Calculated properties

a calculation of effective masses (r2SCAN on HSE06's structure, without spin-orbit coupling) gives orthorhombic AlGaI4 (space group Pnna) a VB1–VB2 splitting at the VBM of 0.11 eV.